DFT results

compound  symmetry  system  theory  remark  barrier to splitting adsorbed H2O in r2SCAN [eV]  transition-state energy for splitting H2O in r2SCAN [eV]
ScZrN2 (scandium zirconium nitride)  R-3m  (10-14) surface plane  DFT-r2SCAN  on (10−14), O next to Zr, H to N and Zr  0.11  -0.513
(0 0 1)-oriented MoSi2-type CuHf2 surface  I4/mmm  -  DFT-r2SCAN  on (001), nearest to Hf  0.37  -0.443
Pt4Cu2ZnAl intermetallic  P4/mmm  (1 1 2) surface plane  DFT-r2SCAN  on (112), O next to Al, H to Pt  0.42  -0.26